* Ge4Se3S [P-1], Ga on Ge's site, site 2i at 0.24 0.87 0.38: DD-RSH-CAM full width at half maximum of the emission band at 300 K for electron capture at charge 0 0.36 eV
* alpha-V2O5 [Pmmn], Cl on O's site, site 4e at 0.25 0.1 0.49: r2SCAN+rVV10 with HSE06 band edges (remark: further charges may be stable) PL FWHM (300 K, hole capture, initial charge 0) 0.51 eV
* wurtzite ZnO [No. 186], Pd_Zn: r2SCAN with HSE06 band edges PL FWHM (300 K, hole capture, initial charge 0) 0.47 eV
* Bi₃In₅S₁₂ [No. 12], Sn_Bi, 4i position, fractional coordinates 0.45, 0, 0.29: r2SCAN with HSE06 band edges full width at half maximum of the emission band at 300 K for electron capture at charge 0 0.40 eV